Calculations on ZrRh$_{2}$Li [No. 123] (+2.4% shear deformation between [110] and [001]) with DFT-LDA yield a density of states within about 0.2 eV of the Fermi level of 0.439 states/eV per atom, a mean Fermi velocity of 5.170 10⁵ m/s, an energy relative to the unstrained cell of 1.958 meV/atom and a shear stress of 1.823 GPa. Calculations on MgSc2Cd [P4/mmm] with HSE06 hybrid DFT yield a density of states within about 0.2 eV of the Fermi level of 0.776 states/eV per atom, a mean Fermi velocity of 3.383 10⁵ m/s, a shear modulus (Hill average) of 29.78 GPa, a Young's modulus (Hill average) of 76.81 GPa, an elastic constant C11 of 116.3 GPa and an elastic constant C12 of 5.17 GPa.